Simulation summary

O6 Pt3 Zn1 (No. 65) was studied in r2SCAN, where its vibrational entropy at 50 K equals 13 J/(mol K), its vibrational entropy at 100 K equals 48 J/(mol K), its vibrational entropy at 200 K equals 121 J/(mol K), its vibrational entropy at 298 K equals 186 J/(mol K), its vibrational entropy at 600 K equals 331 J/(mol K) and its vibrational entropy at 1000 K equals 452 J/(mol K).
K1 O3 Sb1 (No. 227) was studied in r2SCAN, where its vibrational entropy at 50 K equals 8.5 J/(mol K), its vibrational entropy at 100 K equals 27.0 J/(mol K), its vibrational entropy at 200 K equals 68.5 J/(mol K), its vibrational entropy at 298 K equals 103.0 J/(mol K), its vibrational entropy at 600 K equals 178.5 J/(mol K) and its vibrational entropy at 1000 K equals 239.5 J/(mol K).